Computed values

La3Pd4Sn7 in C2/m / r²SCAN / heat of formation -0.78 eV atom⁻¹
HfTa3N6 in P21/m, double counting: following, bands: pbesol, kelvin: 600 / PBEsol+DMFT at 600 K, paramagnetic / paramagnetic DMFT band gap 0.0 eV / mass enhancement m*/m from DFT+DMFT 1.03 / γ per formula unit (DMFT) 3.2 mJ/(mol K²) / local magnetic moment at long times in dynamical mean-field theory 0.04 μB / instantaneous local moment (DFT+DMFT) 1.465 μB
Ra3CaSn2O6 in P-3m1 / r²SCAN / atomic volume 20.2 Å³ per atom
Pt5Te4 in P2_1/c / PBEsol+DMFT at 600 K with a fixed double counting / smaller of the magnetic-ion shares of the valence and conduction band edge states in DMFT, taken as 0 when no gap exists or a wide band sets it 0.00 %
NbZrO4 in Cmmm / r²SCAN / formation energy relative to the convex hull 105 meV atom⁻¹ / cohesive energy of the solid 7.08 eV atom⁻¹ / density ρ 5.52 g/cm³
Ga7InO12 in P-1 / r²SCAN / specific heat capacity at constant volume cV (T = 298 K) 0.464 J/g·K
Al2NiLa in Cmcm / r²SCAN / single-crystal elastic constant C44 41.0 GPa / single-crystal elastic constant C55 79.9 GPa / single-crystal elastic constant C66 34.3 GPa
Be3ZnO4 in I-42m / r²SCAN / rigidity modulus 115 GPa / modulus of elasticity in tension 289 GPa
tetragonal TbPO4, C_O / HSE06 (remark: further charges may be stable; 4f levels left out) / (-1/0) defect level above the top of the valence band 4.17 eV / (-1/0) defect level below the bottom of the conduction band 3.71 eV / (-2/-1) defect level above the top of the valence band 5.17 eV / (-2/-1) defect level below the bottom of the conduction band 2.71 eV
Fr2NiI5 in I4mm / r2SCAN+U+rVV10 / Curie temp. 82 K / mean-field ordering temperature 104 K / paramagnetic Curie–Weiss temperature 104 K / width of the magnon spectrum 98 meV / spin-wave stiffness constant D 561 meV Å² / micromagnetic exchange stiffness 0.62 pJ/m
C14H4Br6N4 in P-1 / LDA (remark: doubtful: it includes the strain energy of another functional's geometry) / heat of formation 0.01 eV atom⁻¹
TiCrZnSe3S in P3m1 / r2SCAN+rVV10 (remark: the magnetic order is undecided) / largest local moment 2.90 μB / volume magnetization μ0M 0.16 T / energy change from FM to the most stable non-FM ordering -8 meV per magnetic atom
ZrPdKF7 in Pnna / r²SCAN (remark: without LO-TO splitting) / highest Γ-point phonon frequency 587 cm^-1
MgZr3N in Pmn21 / r²SCAN / heat of formation -0.69 eV atom⁻¹
PaHSe2 in R3m / r2SCAN+rVV10 / B/G 1.80 / P-wave velocity VP 3.13 km/s / transverse speed of sound 1.77 km/s / average elastic wave velocity vm 1.97 km/s / θ_Debye 210 K / lower limit of lattice thermal conductivity 0.48 W m-1 K-1
ruarsite (RuAsS) / PET-MAD-S 1.6 (machine-learned potential) / lowest q = 0 optical phonon frequency ν_opt (minus sign if imaginary) 135.9 cm^-1
CaTi2O4 in Cmcm, at 600 K / r2SCAN+U / κ_lat 5.8 W m-1 K-1 / lattice contribution to thermal conductivity in the isotopically pure limit 5.8 W m-1 K-1 / phonon thermal conductivity κph in grains of size 100 nm 4.7 W m-1 K-1 / lattice heat diffusivity 1.6 mm²/s / CV per unit volume 3.50 MJ/(m³ K) / specific-heat-weighted anharmonic phonon linewidth in percent of frequency 3.2
In3Sr in P6_3/mmc / r²SCAN / absorption cross section per unit volume of a small sphere in water from 400 to 700 nm 16 μm²/μm³ / absorption cross section per unit volume of a small sphere in water from 700 to 1350 nm 3.4 μm²/μm³
MgCaRb2Sb2 in P-4m2, neutral Va_Rb, 24-atom cell / PBEsol+D3(BJ) (remark: doubtful: the moment doesn't fit the electron count, so bands are partly filled on this k-mesh) / total spin magnetic moment of the cell 0.679 μB / maximum site-projected spin moment 0.050 μB
SrNa3K3I8 in R-3m / r2SCAN+rVV10 / formation energy relative to the convex hull 14 meV atom⁻¹ / cohesive energy of the solid 2.96 eV atom⁻¹ / density ρ 3.57 g/cm³ / formation energy E_f calculated with spin–orbit coupling (SOC) -1.629 eV atom⁻¹
GaCuTeS in Cc, vanadium incorporated on the copper sublattice, in the growth that favours it most / r2SCAN with HSE06 band edges / E_f(q = +2, EF = E_VBM) 0.61 eV / E_f(q = +1, EF = E_VBM) 0.83 eV / E_f(q = 0, EF = E_VBM) 2.20 eV / E_f(q = -1, EF = E_VBM) 3.96 eV / E_f(q = -2, EF = E_VBM) 5.74 eV / E_f(q = -3, EF = E_VBM) 7.74 eV
ZnCd7Te8 in F-43m, Va_Te, site 16e at 0.38 0.38 0.38, in the growth that favours it most / r2SCAN+rVV10 with HSE06 band edges (remark: further charges may be stable) / E_form (EF at midgap) 1.77 eV
RhCu2O5 in C2/c, (100) face / r²SCAN (remark: on (100), next to Cu and O) / adsorption energy ΔE_ads of H2 dissociated into neighboring fragments, calculated with r2SCAN -0.80 eV
CuIr2B2 in C2 / r²SCAN / magnetic moment per atom 0.00 μ_B/atom
Ta5CeK2O15 in P4/mbm / r2SCAN+U / rigidity modulus 106 GPa / modulus of elasticity in tension 265 GPa / Poisson's ratio (μ) 0.26 / density ρ 7.29 g/cm³ / bulk modulus (K) 181 GPa / universal anisotropy 0.42
Ba2Pt4Ge3Bi in P-4m2 / r²SCAN / reflectivity at 450 nm 43 % / reflectivity at 550 nm 60 % / reflectivity at 633 nm 57 % / reflectivity at 650 nm 56 %
LiLa2SbO6 in P21/c, neutral La vacancy, 40-atom cell, from the pure elements / SevenNet-0 (machine-learned potential) / formation energy E_f 12.01 eV
Zn7CaO8 in P3m1, (10-10) face, outermost layer Zn2O, subsurface O, from the bulk band edges / HSE06 / valence band maximum below the vacuum level 7.34 eV
CdMgSSe in R3m, -1.5% biaxial strain in the (0001) plane / HSE06 / calculated Eg^dir 2.140 eV
Sn3Yb9O2 in P-3m1 / r²SCAN / rigidity modulus 42 GPa / modulus of elasticity in tension 102 GPa
B2AsP in P-4m2, 3 + 3 superlattice / mBJ / CBM effective mass 0.36 m_0
LaBaO2I in P2_1/m / r2SCAN+rVV10 / Vzz(Ba) 8.18 ×10²¹ V/m² / Ba quadrupolar asymmetry parameter ηQ 0.41 / magnitude of the Ba quadrupole coupling constant 46.7 MHz / highest-frequency Ba NQR line 24.0 MHz / Vzz(La) 15.3 ×10²¹ V/m² / La quadrupolar asymmetry parameter ηQ 0.12